DFT results

- Co₂AsO₄Cl (P2₁/m, No. 11): r2SCAN+U nearest neighbours (As–O) 1.65 Å, nearest neighbours (Co–O) 1.94 Å, nearest neighbours (Co–Cl) 2.43 Å